Computed values

According to optB88-vdW, HfSi3O8 (space group C2/m, No. 12) has a volume of the unit cell (Z = 2) of 216.9 Å³. At the PET-OMat-S (machine-learned potential) level, Cd3CoO4 (space group Pmmm, No. 47) shows a unit cell volume (8 atoms) of 102.4 Å³ and a volume per atom of 12.80 Å³. According to DFT (r2SCAN), Sc3O2S2 (space group P-6m2, No. 187) has a cell volume V (14 atoms) of 206.9 Å³. At the PW91 level, tetragonal lanthanum oxide fluoride (space group P4/nmm, No. 129) shows a unit cell volume of 97.45 Å³ and a number of atoms in the cell of 6.